SrCuSb (#109)
functional: r2SCAN+rVV10
resistivity–mean free path product along the worst axis: 475 ×10⁻¹⁶ Ω m²

Y3TaO7 (P-1)
functional: r²SCAN
rms displacement of O along the a axis at 298 K: 0.077 Å
root-mean-square displacement of oxygen atoms along b at 298 K: 0.090 Å
rms displacement of O along c at 298 K: 0.087 Å

Cs4Tl3AgBr8 (#166)
functional: r2SCAN+rVV10
average Bader charge of Cs: 0.83 e
average Bader charge of Tl: 0.66 e
average Bader charge of Ag: 0.56 e
average Bader charge of Br: -0.73 e

C13H13AgN4O3S (#2)
functional: r2SCAN+rVV10
per-atom electron population of the occupied N(2p) states: 3.3
occupied N 2p band center relative to the valence band maximum: -4.59 eV
per-atom electron population of the occupied H(1s) states: 0.7
occupied H 1s band center relative to the valence band maximum: -6.32 eV
per-atom electron population of the occupied S(3p) states: 1.4
occupied S 3p band center relative to the valence band maximum: -6.53 eV

Sr2MnPt3As4 (#115)
functional: r²SCAN
resistivity–mean free path product along the worst axis: 64.5 ×10⁻¹⁶ Ω m²
current spin polarisation P: 30 %

monoclinic chromous sulfide
functional: r²SCAN
computed bandgap: 0.2 eV

Ag2Zn2In2Te3Se3 (#1)
functional: r2SCAN+D4+SOC
remark: doubtful: it includes the strain energy of another functional's geometry
E_f: -0.5 eV/atom

(001)-oriented BaCuP2O7 surface (#2), terminated by CuPO3 over O
functional: r²SCAN
out-of-plane displacement of outer phosphorus atoms (positive away from the slab centre): -0.01 Å
out-of-plane displacement of outer copper atoms (positive away from the slab centre): 0.84 Å